| crystal | symmetry | functional | formation energy from exact exchange plus RPA correlation (EXX+RPA) [eV atom⁻¹] | RPA cohesive energy [eV atom⁻¹] |
|---|---|---|---|---|
| HgBeTe2 | I-42d | the RPA on formation and cohesion (on r2SCAN's orbitals) | -0.35 | 2.35 |